First-principles data

PBEsol+SOC predicts that MnP-type ZrTe [Pnma] has a plasma frequency along the a axis of 2.0 eV, a b-axis plasma energy of 2.4 eV and an ωp (E ∥ c) of 2.0 eV.